Simulation summary

RbAl2NbO6 (P-31m) was studied in DFT-HSE06, where its HSE06 bulk modulus equals 65 GPa, its HSE06 shear modulus G equals 27 GPa and its elastic modulus E at the HSE06 level equals 71 GPa.